DFT results

r2SCAN+rVV10 run on monoclinic Ag₂ZnBr₂Cl₂ (C2, no. 5) finished: highest vibration at Γ, without the longitudinal shift = 278 cm⁻¹, strongest Raman line between 120 and 400 cm⁻¹ = 170 cm⁻¹, scattering efficiency of the strongest Raman line between 120 and 400 cm⁻¹ = 99.5 10⁻⁹ per cm and steradian, share of the strongest Raman line between 120 and 400 cm⁻¹ in the spectrum's area = 21 %, scattering efficiency of all the Raman lines between 120 and 400 cm⁻¹, longitudinal ones aside = 281.5 10⁻⁹ per cm and steradian